When orthorhombic SrLaAlTcO6 (Pmma, #51) is calculated with DFT (r2SCAN), the E_form is -2.99 eV per atom. When triclinic C16H20N2O8 (P-1, #2) is calculated with r²SCAN+rVV10, the energy separation between the two highest valence bands is 0.37 eV.